{"compound": "AgCrZrS4", "space_group": "Imma", "system": "at 600 K", "method": "r2SCAN", "wavenumber below which modes carry 50% of the heat in a polycrystal with 100 nm grains [cm-1]": 45, "wavenumber below which modes carry 90% of the heat in a polycrystal with 100 nm grains [cm-1]": 183}
{"compound": "Gd₃WO₆(BO₃)", "space_group": "P6₃", "method": "r2SCAN and HSE06", "remark": "signs depend on the cell's orientation", "piezoelectric stress coefficient e14 [C/m²]": -0.25, "piezoelectric stress coefficient e15 [C/m²]": 0.58, "piezoelectric stress coefficient e31 [C/m²]": 0.31, "piezoelectric stress coefficient e33 [C/m²]": 0.48}
{"compound": "manganic fluoride", "space_group": "P1̄", "method": "r2SCAN+U", "bulk-to-shear modulus ratio": 1.27, "longitudinal wave speed cL [km/s]": 3.84, "transverse elastic wave velocity vt [km/s]": 2.38, "average speed of sound [km/s]": 2.62, "Debye temperature θD [K]": 332, "theoretical minimum κL [W/mK]": 0.87}
{"compound": "CsHg (010) surface", "space_group": "P1̄", "system": "top layer Cs, then Hg", "method": "r2SCAN", "WF [eV]": 1.9}
{"compound": "ZnCoS₂", "space_group": "P4̄m2", "method": "PBEsol+DMFT", "max. long-lived d moment (PM state) [μB]": 2.798, "maximum instantaneous local moment of a d shell [μB]": 2.841}
{"compound": "GdCo₂B₂", "space_group": "I4/mmm", "method": "r2SCAN", "color coordinate L*": 73, "CIELAB red-green coordinate a*": 1, "CIELAB b*": 7, "CIELAB chroma C*": 7}
{"compound": "Cm₂H₄Se", "space_group": "R3̄m", "method": "r2SCAN", "heat of formation [eV per atom]": -1.0}
{"compound": "Mg₄HfZn₅", "space_group": "P4/mmm", "method": "r2SCAN", "real part of the dielectric constant at a wavelength of 633 nm": -19, "imaginary part of the dielectric function at 633 nm": 22}